formula & symmetry & theory & total magnetic moment [μB/formula unit] \\
\hline
BaFePdP2 & F222 & BLYP & 0.00 \\